Computed values

Compound, Functional, Result
BaSb₂O₆(10-12)/Ge₂ON₂(110) interface, r2SCAN+rVV10 with HSE06 band edges, band offset VBM(film) − VBM(substrate) -0.45 eV; band offset CBM(film) − CBM(substrate) -0.04 eV
Bi₂Al₄O₉(001)/Pb₂ZrTiO₆(110) [perovskite (100)] interface, r2SCAN+rVV10 with HSE06 band edges, band offset VBM(film) − VBM(substrate) -0.0327 eV
"HfS₂(0001)/CuSbS₂(001) interface, coincidence cell 2", r2SCAN+rVV10 with HSE06 band edges, band offset VBM(film) − VBM(substrate) -0.844 eV; band offset CBM(film) − CBM(substrate) -0.637 eV
Ga₂AsP(001) [zincblende (100)]/K₂Se₃(010) interface, r2SCAN+rVV10 with HSE06 band edges, band offset VBM(film) − VBM(substrate) 0.36 eV; band offset CBM(film) − CBM(substrate) 0.64 eV